Computed values

trigonal barium metaphosphate (BaP2O6) (space group P-31m, no. 162) was studied in SCAN+rVV10, where its cell volume equals 104.9 Å³ and its number of formula units Z equals 1. Within PBE, tetragonal HfO6Sr2Zr (space group P4/mbm, no. 127) is found to have a cell volume V of 281.1 Å³ and a number of formula units Z of 2. Within r²SCANh, Mg32SnC15 (space group Im-3m) is found to have a conventional cell volume (96 atoms) of 1338 Å³ and a volume per atom of 13.94 Å³. Within r²SCAN+rVV10, tetragonal Cs2O3Sn2 (space group I-4m2, no. 119) is found to have a unit-cell volume (Z = 4) of 719.3 Å³ and a volume per atom of 25.69 Å³. monoclinic F5GaTi (space group C2/c, no. 15) was studied in r²SCAN+U, where its cell volume (28 atoms) equals 434.8 Å³. Within r2SCAN, ZrSb4O12 (space group I4/mmm) is found to have a unit cell volume (34 atoms) of 436.9 Å³. Within r²SCAN+D3(BJ), trigonal Mo2S6Sn (space group P3m1, no. 156) is found to have a volume of the unit cell (9 atoms) of 173.7 Å³. beta1-NiZn was studied in PBE, where its unit cell volume equals 24.06 Å³, its number of atoms in the cell equals 2 and its volume per atom equals 12.03 Å³. Within rev-vdW-DF2, rhombohedral In2STe2 (space group R3m, no. 160) is found to have a volume of the conventional unit cell (hexagonal axes, 15 atoms) of 428.0 Å³. orthorhombic IrO5V (space group Pnma, no. 62) was studied in r²SCAN+U, where its conventional cell volume equals 428.1 Å³, its number of atoms in the cell equals 28 and its volume per atom equals 15.29 Å³. Within r2SCAN, cubic cadmium pyroniobate (Cd2Nb2O7) (space group Fd-3m, no. 227) is found to have a unit cell volume of 1122 Å³, a number of formula units Z of 8 and a volume per atom of 12.75 Å³. Within BEEF-vdW, cubic InLaScSn (space group F-43m, no. 216) is found to have a conventional cell volume of 439.0 Å³ and a number of formula units Z of 4. tetragonal C4NbTaTi2 (space group P4/mmm, no. 123) was studied in r2SCAN, where its unit cell volume equals 85.57 Å³, its number of formula units Z equals 1 and its volume per atom equals 10.70 Å³. Within rev-vdW-DF2, hexagonal ReS4Ti (space group P-6m2, no. 187) is found to have a volume of the conventional unit cell of 109.3 Å³ and a number of atoms in the cell of 6. tetragonal Al4NiSi (space group P4/mmm, no. 123) was studied in TM, where its unit cell volume equals 95.87 Å³ and its number of atoms in the cell equals 6. cubic Fe4NbRu (space group F-43m, no. 216) was studied in TM, where its volume of the conventional unit cell (24 atoms) equals 295.1 Å³. Within r²SCAN+D3(BJ)-ATM, rhombohedral Ta5W2 (space group R-3m, no. 166) is found to have a cell volume V (hexagonal axes, Z = 3) of 361.5 Å³. monoclinic GeSiZr (space group Pm, no. 6) was studied in mBEEF, where its unit cell volume equals 102.8 Å³ and its number of atoms in the cell equals 6. Within PBE+D3, triclinic Cl2H2O5 (space group P1, no. 1) is found to have a cell volume of 134.1 Å³ and a number of atoms in the cell of 9. tetragonal AuCu2GeTe4 (space group I-42m, no. 121) was studied in r²SCAN+rVV10, where its unit cell volume equals 431.7 Å³ and its number of formula units Z equals 2. Ba2SO (space group Cc) was studied in HSE06, where its unit cell volume (32 atoms) equals 924.9 Å³. CsAu3 (space group P63/mmc) was studied in PBEsol, where its unit-cell volume (Z = 2) equals 234.5 Å³. Within r2SCAN, orthorhombic InPdPtZr (space group Imm2, no. 44) is found to have a volume of the conventional unit cell (Z = 2) of 143.3 Å³ and a volume per atom of 17.91 Å³. tetragonal CdGa2Nb (space group P4/mmm, no. 123) was studied in PBEsol, where its conventional cell volume equals 66.67 Å³, its number of atoms in the cell equals 4 and its volume per atom equals 16.67 Å³.